DFT results

| compound | symmetry | functional | result |
|---|---|---|---|
| tetragonal copper cadmium zirconium telluride Cu2CdZrTe4 | P-42m, #111 | HSEsol | unit-cell volume 234.7 Å³; number of formula units Z 1 |
| monoclinic Y4AsTe2Se | P2/m, #10 | r²SCAN+rVV10 | unit cell volume (Z = 1) 211.9 Å³ |